Calculated properties

[SCAN] HfPdAuAl (space group F-43m, cubic): ΔEf = -0.8 eV per atom
[r2SCAN] TlBiP2S7 (space group P2_1/c, monoclinic): mean Bader basin volume V_Bader of Tl = 32.2 Å^3, mean Bader basin volume V_Bader of Bi = 21.4 Å^3, mean Bader basin volume V_Bader of P = 10.3 Å^3, mean Bader basin volume V_Bader of S = 28.8 Å^3
[r2SCAN+rVV10] amorphous Sb22S60Se18: gravimetric density = 3.575 g/cm3, Young modulus = 14.055 GPa, mean bond distance = 2.379 angstrom
[r2SCAN] Y2Fe2CP2 (space group C2/m, monoclinic) (remark: metallic, and in good metals electrons carry most of the heat): Pugh's ductility index (B/G) = 1.42, longitudinal sound velocity = 5.80 km s⁻¹, shear sound velocity = 3.49 km s⁻¹, mean sound speed = 3.86 km s⁻¹, Debye characteristic temperature = 463 K, κL,min = 1.2 W m-1 K-1
[r2SCAN] Ge6SiC (space group R3m), +0.5% uniaxial strain along [0001]: frequency of the lowest Γ-point optical mode (negative values denote imaginary frequencies) = 59.80 cm-1
[PBEsol+DMFT at 600 K with J = 0.7 eV, paramagnetic] MnV5N3 (space group Cm, monoclinic), j: 0.7, double counting: following, bands: pbesol, kelvin: 600: DMFT gap in the paramagnetic phase = 0.0 eV, m*/m_DFT from DMFT = 1.88, Sommerfeld coefficient γ per formula unit from DMFT = 40.9 mJ/(mol K²), max. long-lived local moment mz (DMFT, PM phase) = 1.46 μ_B, largest DMFT instantaneous on-site magnetic moment (z component) = 2.42 μ_B
[r2SCAN] LaPtGa (space group P-6m2, hexagonal): EFG Vzz (La) = -8.68 ×10²¹ V/m², (Vxx − Vyy)/Vzz at the La site = 0.00, abs(CQ) for La = 43.2 MHz, highest La NQR frequency = 9.27 MHz, EFG Vzz (Ga) = 11.7 ×10²¹ V/m², (Vxx − Vyy)/Vzz at the Ga site = 0.00
[r2SCAN] α-NbO2 (space group I41/a), at 600 K: phonon thermal conductivity (κph) = 3.5 W m-1 K-1, κ_lat without phonon-isotope scattering = 3.5 W m-1 K-1, κ_lat (grain size 100 nm) = 3.1 W m-1 K-1, lattice thermal diffusivity αL = 1.1 mm²/s, isochoric heat capacity Cv = 3.27 MJ/(m³ K), anharmonic phonon linewidth as a percentage of phonon frequency (weighted by heat capacity) = 5.3
[r2SCAN] Ir5CuGa4 (space group P4/mmm): bulk modulus B = 247 GPa
[HSE06 + spin-orbit coupling] SrZnSi (space group P6_3/mmc, hexagonal): Seebeck coefficient at zero doping and 300 K with 1/τ(E) ∝ DOS(E) = 72 uV/K, Seebeck coefficient at zero doping and 600 K with 1/τ(E) ∝ DOS(E) = 82 uV/K, Seebeck coefficient at zero doping and 900 K with 1/τ(E) ∝ DOS(E) = 73 uV/K
[MACE-MPA-0 (machine-learned potential)] Co2CuAl (space group P4/mmm, tetragonal) (remark: without LO-TO splitting): maximum zone-center phonon frequency (no LO-TO splitting) = 296 cm-1
[r2SCAN+rVV10] hexagonal GaTe (space group P63/mmc): energy per unit area required to peel a layer from the bulk = 14.8 meV Å⁻², exfoliation energy without dispersion correction = 2.72 meV Å⁻²
[TASK] MgSbO3 (space group R-3), on the lattice of MgBiO3: calculated minimum vertical band gap = 2.499 eV
[r2SCAN+rVV10] amorphous Sb34Ge5Se56S5 (remark: a learned potential made the glass): harmonic cV at 100 K = 0.203 J g⁻¹ K⁻¹, harmonic cV at 150 K = 0.236 J g⁻¹ K⁻¹, harmonic cV at 200 K = 0.251 J g⁻¹ K⁻¹, harmonic cV at 250 K = 0.259 J g⁻¹ K⁻¹, harmonic cV at 300 K = 0.263 J g⁻¹ K⁻¹, harmonic cV at 400 K = 0.268 J g⁻¹ K⁻¹
[HSE06+BSE] ordered TlCd0.5Zn0.5F3 (space group P4/mmm, tetragonal), under 6 GPa: refractive index n at 589 nm with electron-hole interaction = 1.960
[PBEsol] Ac2SeTeH2 (space group P-3m1), on the lattice of Ac2SeTeF2: G_VRH = 37.71 GPa, Hill-averaged Young's modulus = 91.22 GPa, elastic constant C11 = 106.3 GPa, elastic constant C12 = 28.00 GPa, elastic constant C13 = 28.38 GPa
[r2SCAN+rVV10] Sr2(CN2)F2(01-12) surface (space group P-3m1, trigonal): surface energy σ = 0.7 J/m2
[PBEsol] corundum-type Mg4Ta2O9, biaxial ε∥ = -2%, (11-20) plane (remark: doubtful): directionally averaged hole effective mass (harmonic mean) = 1.225 mₑ
[rev-vdW-DF2] Nb2MoSe4Te2 (space group P3m1, trigonal): ΔEf = -0.7 eV per atom
[r2SCAN] ZrTaB4(10-12) surface (space group P6/mmm, hexagonal): surface energy σ = 2.3 J/m2
[r2SCAN] SrPdAl3 (space group Pnma, orthorhombic): Fermi-level DOS projected onto Sr 4d orbitals (per eV per Sr atom) = 0.39, Fermi-level DOS projected onto Pd 4d orbitals (per eV per Pd atom) = 0.14, Fermi-level DOS projected onto Al 3p orbitals (per eV per Al atom) = 0.32
[r2SCAN] NbNiRuRh (space group Pmmm, orthorhombic), Ru-99 Mossbauer data: δ(Ru) relative to metallic Ru = -0.02 mm/s, e²qQ for Ru = -0.39 mm/s, EFG Vzz (Ru) = -5.05 ×10²¹ V/m², (Vxx − Vyy)/Vzz at the Ru site = 0.79
[PBEsol] ordered Rb0.5Na0.5Mg0.25Zn0.75P (space group Fmm2, orthorhombic): isotropic aggregate VS = 2.244 km s⁻¹, Debye temperature from elastic wave velocities = 261.7 K
[r2SCAN] L12 Pt3In (space group Pm-3m): mean vibrational wavenumber of the Pt sublattice = 105 cm-1, mean vibrational wavenumber of the In sublattice = 138 cm-1